CuGePAs in R3m by PBEsol → compression modulus 82 GPa
In4ZnY5 in P4/mmm by r2SCAN → PDOS(EF) of yttrium 4d orbitals per eV per atom of Y 0.60, PDOS(EF) of zinc 3d orbitals per eV per atom of Zn 0.008, PDOS(EF) of indium 5s orbitals per eV per atom of In 0.035, PDOS(EF) of indium 5p orbitals per eV per atom of In 0.16
MgCa2O3 in P-3m1 by TASK → calculated energy band gap 5.60 eV
amorphous As48Ge17S30Te5 by r²SCAN+rVV10 (remark: a learned potential made the glass) → ρ 4.039 g/cm³, Young's modulus 25.829 GPa, mean coordination number ⟨r⟩ 2.817, average bond length 2.403 Å, formation energy E_f -0.032 eV atom⁻¹
InZnBa3(010) surface in Pmc21 by r2SCAN → surface formation energy 0.36 J/m²
AlCuNiHf in P63mc by r2SCAN → atomic volume 14.6 Å³ per atom
Cu8Pd3Ca in P3m1 by r2SCAN → mean Ca Bader volume 11.5 Å3, mean Pd Bader volume 17.5 Å3, mean Cu Bader volume 12.2 Å3
IGZO, migration of the magnesium interstitial, ordered crystalline, doubly positive by RPA+ on HSE06's orbitals (remark: this method missed its lab check) → migration barrier along [0 1 0] 0.84 eV
Sn2Au3Ag4 in C2/m by r2SCAN → main component Vzz of the EFG tensor at Sn 1.05 ×10²¹ V/m²
RhLa2Ge3 in Fmmm by r2SCAN → absorption cross section per particle volume (C_abs/V) for a small sphere immersed in water, 400 to 700 nm 14 μm²/μm³, absorption cross section per particle volume (C_abs/V) for a small sphere immersed in water, 700 to 1350 nm 5.0 μm²/μm³
V2ZrBaO8 in P-3m1 by r2SCAN → energy above the ground-state hull 0.0 meV/atom, atomisation energy per atom 6.39 eV atom⁻¹, mass density 3.80 g/cm³
Re (10-11) (P63/mmc) deposited on ZnO (11-20) (P63mc) by r²SCAN+rVV10 → shortest nearest-neighbour distance across the interface 1.98 Å, interface dipole potential 0.477 eV
KN3 (112) (I4/mcm)/MoSe2 (0001) (P63/mmc) interface by r²SCAN+rVV10 with HSE06 band edges → valence band discontinuity ΔEv (positive if higher in KN3) -0.304 eV, conduction band discontinuity ΔEc (positive if higher in KN3) 3.81 eV
GaZnBa in P63/mmc by PET-OMat-S (machine-learned potential) → C44 13.38 GPa, Poisson's ratio (Voigt–Reuss–Hill average) 0.332, polycrystalline P-wave velocity 3.066 km s⁻¹, transverse sound velocity vt of the polycrystalline aggregate 1.540 km s⁻¹, elastic-constant Debye temperature TD 166.1 K
Ag2AlFeS4 in I-4 by r2SCAN → total magnetic moment per atom 0.62 μB per atom
VScSi4 in Amm2 by r2SCAN → calculated energy band gap 0.00 eV
In8NiCa2 in P4/mmm by r2SCAN → main component Vzz of the EFG tensor at Ca 0.37 ×10²¹ V/m², η of the EFG at Ca 0.00, size of the Ca NMR quadrupolar coupling CQ 0.360 MHz, highest Ca NQR frequency 0.077 MHz, main component Vzz of the EFG tensor at Ni -1.09 ×10²¹ V/m², η of the EFG at Ni 0.00
Bi2CdMg2 in P3m1 by r²SCAN+rVV10 → mass density 6.92 g/cm³, energy relative to competing phases 18 meV/atom, atomisation energy per atom 2.20 eV atom⁻¹, density of states at the Fermi level 0.10 per eV per atom
ordered BaSb0.5As0.5 in Cm by r²SCAN+rVV10 → formation energy per atom -1.20 eV atom⁻¹
YGdRb2S4 in P-3m1 by r²SCAN+rVV10 → main component Vzz of the EFG tensor at Rb -7.14 ×10²¹ V/m², η of the EFG at Rb 0.00, size of the Rb NMR quadrupolar coupling CQ 23.0 MHz, highest Rb NQR frequency 11.5 MHz, main component Vzz of the EFG tensor at Gd 4.39 ×10²¹ V/m², η of the EFG at Gd 0.01
FeCo2 in I4/mmm by r2SCAN → bare Drude plasma energy 7.17 eV, lowest principal unscreened plasma frequency 6.58 eV, energy of the lowest-lying plasmon 12.02 eV, localised surface plasmon Q factor (−ε1/ε2) for 633 nm light 0.25, solar absorptance of an opaque sample 33 %, VLT (10 nm film) 17 %
Cu4MgGe2 in R-3m by r2SCAN → absorption cross section per particle volume (C_abs/V) for a small sphere immersed in water, 400 to 700 nm 19 μm²/μm³, absorption cross section per particle volume (C_abs/V) for a small sphere immersed in water, 700 to 1350 nm 4.0 μm²/μm³
Au2Cs3Cl2Br3 in I4/mmm by rMS-RPBEl → formation energy per atom -0.99 eV atom⁻¹
Pt (111)/CdF2 (110) (fluorite type) interface by r²SCAN+rVV10 with HSE06 band edges → electron Schottky barrier 1.77 eV
Ag (111) (Fm-3m) deposited on NaYS2 (0001) (R-3m), fit 2 by r²SCAN+rVV10 (remark: this method failed a lab check: work of separation) → work of separation 0.418 J/m²
CdLaPO in R-3m by HSE06 → calculated smallest direct band-gap energy Eg,dir 2.20 eV, calculated SOC-corrected band gap 2.10 eV
CuCaF4 in Pnc2 by r²SCAN+U → main component Vzz of the EFG tensor at Ca -3.46 ×10²¹ V/m², η of the EFG at Ca 0.29, size of the Ca NMR quadrupolar coupling CQ 3.42 MHz, highest Ca NQR frequency 0.726 MHz, main component Vzz of the EFG tensor at Cu 24.8 ×10²¹ V/m², η of the EFG at Cu 0.38
potassium tetraselenoantimonate in R3c by r²SCAN+rVV10 → max. principal κL (300 K, BTE, r2SCAN) 0.35 W/(m K), gain in phonon thermal conductivity at room temperature on removing isotope scattering (r2SCAN with a dispersion correction) 0.9 %
Al4SrTe7 in Pmn21 by HSE06 → calculated energy band gap 2.42 eV
Ag2PdLi2 in R-3m by r2SCAN → formation energy per atom -0.22 eV atom⁻¹
CsNiO2 in C2/m by r²SCAN+U → energy above the ground-state hull 4 meV/atom, mass density 4.24 g/cm³
AgNa2PS4 in P21 by r2SCAN → formation energy per atom -0.77 eV atom⁻¹